According to HSE, a Si-on-Ga substitution in Cu2GaAlSe2S2 (C2, #5) (remark: further charges may be stable) has a (+/-) CTL above the VBM of 1.97 eV and a (+/-) CTL below the CBM of 0.20 eV.
At the HSE06+D3(BJ) level, Mo2VSe5Te (Cm, #8) shows a max. atomic spin moment m_s of 1.246 μ_B.
According to HSE, V2O3F (Cmcm, #63) has an ε_∞ of 5.03, a refr. index of 2.24, a refractive index anisotropy (Δn) of 0.132, a sub-gap reflectivity R of 0.147 and a high-frequency polarizability α_∞ of 8.88 Å³ per formula unit.
According to HSE, Co2AlSi (Fm-3m) (+0.8% biaxial strain in the (110) plane) has a calculated electronic band gap of 0.00 eV.
According to r2SCAN + spin-orbit coupling, BiPdSbO6 (P312) (remark: The undoped crystal's own electrons and holes change the coefficient by 10 μV/K or more up to 10¹⁹ per cm³ at 900 K, and the second set's often at heavier doping and lower temperature too. Those values hang on the gap, and on giving electrons and holes the same relaxation time. r2SCAN usually makes a gap too narrow. HSE06 gives these bands a gap of 1.62 eV) has a σ_aa/τ at zero doping and T = 600 K of 0.00079 ×10¹⁸ per Ω m s, a σ_aa/τ at zero doping and T = 900 K of 0.029 ×10¹⁸ per Ω m s, an intrinsic c-axis conductivity normalised by the relaxation time τ at 600 K of 0.00093 ×10¹⁸ per Ω m s and an intrinsic c-axis conductivity normalised by the relaxation time τ at 900 K of 0.033 ×10¹⁸ per Ω m s.
At the rev-vdW-DF2 level, HfSnS3Te (P3m1, #156) shows a N(E) within ~0.2 eV of E_F of 0.352 states/eV per atom.
At the LDA level, ZrTa2WC4 (C2/m, #12) shows a N(E) within ~0.2 eV of E_F of 0.375 states/eV per atom.
According to r²SCAN, La3PdAg (C2/m) has a number of 4d electrons per silver atom in filled states of 9.7 and a band center ε_4d − E_F of occupied Ag states of -5.28 eV.
According to r²SCAN, ScNiPdSi3 (I4/mmm, #139) has a bulk modulus K of 149 GPa.
According to PET-OMAD-S (machine-learned potential), HfZrN (Cmmm, #65) has a lowest zone-center optical phonon frequency (negative if imaginary) of -184.8 cm⁻¹.
According to r²SCAN, Ba2Mg5Ga3 (Ibam, #72) has a ρ × λ (worst axis) of 39.9 ×10⁻¹⁶ Ω m².
According to r2SCAN+rVV10, RbCdRuCl6 (C2, #5) has an electron effective mass of 18.00 mₑ.
At the r²SCAN level, CoPdAg2In (P3m1, #156) (+0.8% (0001) biaxial strain) shows an out-of-plane strain ε_⊥ for the (0001) orientation of -0.698 %.
According to MACE-MPA-0 (machine-learned potential), NbNiCd (F-43m, #216) has a Hill shear modulus of 39.85 GPa, a VRH-averaged elastic modulus E of 109.0 GPa, an elastic stiffness c11 of 217.5 GPa, an elastic stiffness c12 of 98.40 GPa, an elastic stiffness c44 of 30.30 GPa and an isotropic Poisson ratio (VRH) of 0.368.
According to r²SCAN, LaNb8O14 (Pbam) has a formation energy of -2.78 eV per atom.
At the HSE level, CsKTi2Br8 (P-1, #2) shows a calculated electronic band gap of 2.41 eV.
At the r2SCAN+rVV10 level, BaHBr(001) with a GaP(110) overlayer shows an ideal work of separation (W_sep) of 0.198 J m⁻², a smallest cross-interface atomic separation of 2.97 Å and an interface dipole (ID) of -0.0650 eV.
According to LAK, MoRh (P-6m2, #187) (in the unit cell of RuRh) has a calculated electronic band gap of 0.00 eV. Experimentally, unstrained MoRh (phase not stated) has a band gap of 0 eV (a metal, no gap).
According to r²SCAN, AgCuAsO4 (I-4) has a formation energy of -0.92 eV per atom.
According to vdW-DF3-opt1, Zr2Pt6B (Fm-3m, #225) (remark: without LO-TO splitting) has an ω_max(Γ) of 497 cm⁻¹.
At the r²SCAN level, Ba2Pd5Au12 (R-3m, #166) shows an average Bader volume per Ba atom of 23.8 Å3, an average Bader volume per Pd atom of 16.6 Å3 and an average Bader volume per Au atom of 20.0 Å3.
At the r²SCAN level, a complex of a Cl-on-S substitution and a Cl-on-S substitution in zinc-blende ZnS (remark: the host may rearrange around Cl_S–Cl_S(0)) shows a (2+/0) CTL above the VBM of 2.14 eV.
At the r²SCAN level, a (110)-oriented Be2SnSiAs4 surface (I-4, #82) (terminated by As over BeSi, from the bulk band edges) shows a VBM depth below vacuum of 5.30 eV.
According to r²SCAN, B2 CoSi (remark: metallic, and in good metals electrons carry most of the heat) has a Pugh's ratio B/G of 2.34, a P-wave velocity V_P of 7.03 km/s, a shear wave velocity of 3.67 km/s, an average speed of sound of 4.11 km/s, a Debye temperature of 558 K and an amorphous limit of the lattice thermal conductivity of 1.7 W/(m·K). When CoSi (phase not stated) is measured, the Debye temperature is 625 K (from elastic constants, calculated from measured elastic constants).